Calculated properties

r2SCAN and r2SCAN+rVV10 predicts that AuPS2 (Pm, No. 6) (remark: signs depend on the cell's orientation) has a 51 component of the linear electro-optic tensor r of -0.36 pm/V, a 33 component of the linear electro-optic tensor r of -0.29 pm/V, a 21 component of the linear electro-optic tensor r of -0.29 pm/V and a 13 component of the linear electro-optic tensor r of 0.05 pm/V.